Calculated properties

1. Ta2CSi in R-3m: GGA-PBE unit cell volume (hexagonal axes, Z = 3) 170.1 Å³
2. LiBF4 in I-42m: r²SCAN0 unit cell volume 122.8 Å³, number of formula units Z 2
3. AlGaPSb in Pm: MACE-MPA-0 (machine-learned potential) unit cell volume (8 atoms) 199.5 Å³, volume per atom 24.93 Å³
4. Na2SO4 in Cmcm: LDA+U unit cell volume 326.5 Å³, number of atoms in the cell 28
5. tetragonal Cr₂Co₅NiS₈ in I4̄m2: PET-OMat-S (machine-learned potential) unit cell volume (Z = 2) 547.1 Å³
6. monoclinic NbMo₃O₁₁ in P2₁/m: r²SCAN+U+rVV10 unit cell volume 453.6 Å³, number of atoms in the cell 30, volume per atom 15.12 Å³
7. hexagonal BaAgAs in P6₃/mmc: r²SCAN+rVV10 unit cell volume (6 atoms) 163.8 Å³
8. rhombohedral Ge₂O₃ in R3̄: LDA unit cell volume (hexagonal axes) 383.4 Å³, number of formula units Z 6
9. cubic AgOsCa₂O₆ in Fm3̄m: rVV10 unit cell volume 555.6 Å³, number of formula units Z 4, volume per atom 13.89 Å³
10. tetragonal Zr₂IrCo₃Si₄ in P4̄m2: GGA-PBEsol unit cell volume 137.1 Å³, number of formula units Z 1, volume per atom 13.71 Å³
11. monoclinic Fe₄W₂O₉ in C2/c: r²SCAN+U unit cell volume 681.0 Å³, number of formula units Z 4
12. monoclinic CuSO₄ in C2/c: r²SCAN+U unit cell volume 271.2 Å³, number of atoms in the cell 24
13. AlVO4 in P2/c: GGA-PBEsol unit cell volume (12 atoms) 109.2 Å³
14. Nb5VN6 in P-6: MACE-MPA-0 (machine-learned potential) unit cell volume 134.7 Å³, number of formula units Z 1, volume per atom 11.22 Å³
15. Sn2TeS2 in R-3m: rev-vdW-DF2 unit cell volume (hexagonal axes, 15 atoms) 385.4 Å³
16. cubic ZnTaN₂ in Fd3̄m: r²SCAN unit cell volume 671.4 Å³, number of atoms in the cell 64
17. monoclinic Rh₂Zn₃Ga₂ in C2/m: r²SCAN unit cell volume 192.6 Å³, number of atoms in the cell 14
18. orthorhombic MgPtMnO₄ in Imma: PET-OMat-S (machine-learned potential) unit cell volume 337.2 Å³, number of atoms in the cell 28, volume per atom 12.04 Å³
19. Rh5Sn in Cmmm: HSE unit cell volume (Z = 2) 172.9 Å³, volume per atom 14.41 Å³
20. cubic MnRh₂O₄ in Fd3̄m: r²SCAN+U unit cell volume 644.0 Å³, number of atoms in the cell 56
21. monoclinic Os₃As₂S₄ in P2₁/c: r²SCAN unit cell volume (Z = 2) 292.7 Å³
22. tetragonal ZnTiN₂ in I4̄2d: GGA-PBEsol unit cell volume (16 atoms) 188.7 Å³, volume per atom 11.80 Å³
23. tetragonal Mo₄IrRhCo₂ in P4/mmm: mBEEF unit cell volume 107.5 Å³, number of formula units Z 1, volume per atom 13.44 Å³
24. TiCoSi in P-62m: r²SCAN unit cell volume 115.6 Å³, number of formula units Z 3, volume per atom 12.84 Å³